Calculated properties

crystal & space group & functional & result \\
\hline
rhombohedral Cd$_{2}$Hg$_{3}$S$_{2}$Te$_{3}$ & R3m, rhombohedral & LDA & unit cell volume (hexagonal axes, 30 atoms) 897.6 Å³; volume per atom 29.92 Å³ \\
rhombohedral Mg$_{3}$ZnSTe$_{3}$ & R3m, rhombohedral & HSE06 & cell volume V (hexagonal axes) 709.6 Å³; number of formula units Z 3 \\